DFT results

When Au₃Pt₅ in Cmmm, orthorhombic is calculated with r2SCAN, the C44 is 67.0 GPa, the C55 is 59.0 GPa and the C66 is 48.3 GPa.
When C₁₅H₁₈Cl₂S₂ in C2/c, monoclinic is calculated with HSE06, the computed band gap Eg is 4.4 eV.
When CrTi₅P₆O₂₄ in P1, triclinic is calculated with HSE06, the computed band gap Eg is 1.3 eV.
When PrMg₂(111) on a Ta₂AlC(0001) substrate is calculated with r²SCAN+rVV10, the ideal work of separation (W_sep) is 3.13 J m-2, the minimum interfacial distance is 2.97 Å and the contact potential difference V_CPD is -1.28 eV.
When PbOs2O2Cl6 in Immm is calculated with r²SCAN+rVV10, the mean atoms-in-molecules (AIM) basin volume for Pb is 22.0 Å³, the mean atoms-in-molecules (AIM) basin volume for Os is 13.2 Å³, the mean atoms-in-molecules (AIM) basin volume for O is 12.4 Å³ and the mean atoms-in-molecules (AIM) basin volume for Cl is 24.8 Å³.
When MoWSiGe₃ in Amm2, orthorhombic is calculated with PBEsol (remark: without LO-TO splitting), the highest phonon wavenumber at q = 0 (without LO–TO splitting) is 343 1/cm.
We ran r2SCAN on AlLiTe₂ in I-42d, tetragonal and found that its electron-phonon coupling strength calculated with r2SCAN at a hole concentration of 0.05 per atom is 0.469, its ω_log (r2SCAN, 0.05 holes/atom) is 10.2 meV, its superconducting critical temperature Tc at a hole doping of 0.05 per atom (anisotropic theory, r2SCAN) is 0.8 K and its r2SCAN superconducting transition temperature at a doping of 0.05 holes per atom is 0.8 K.
We ran r²SCAN+rVV10 on InP(110) on a TiO₂(110) (P4₂/mnm) substrate and found that its ideal work of separation (W_sep) is 0.45 J m-2, its minimum interfacial distance is 1.61 Å and its interface dipole Δ is -0.88 eV.